DFT results

Formula	Space group	Theory	Result
YSc2Ru3	P4/mmm	DFT (r2SCAN)	electrons per atom (filled shells, Y 4d) 2.1; band centre from the Fermi level (filled shells, Y 4d) -1.93 eV; electrons per atom (filled shells, Sc 3d) 1.8; band centre from the Fermi level (filled shells, Sc 3d) -1.74 eV; electrons per atom (filled shells, Ru 4d) 7.5; band centre from the Fermi level (filled shells, Ru 4d) -1.57 eV
Na3TaS4	Fdd2	DFT (r2SCAN)	electrons per atom (filled shells, Ta 5d) 3.6; electrons per atom (filled shells, S 3p) 4.9; band centre from the valence band top (filled shells, S 3p) -1.50 eV